Calculated properties

Nb₃Ru₄Cu (I4/mmm, no. 139)
functional: optB88-vdW
cell volume V (16 atoms): 245.5 Å³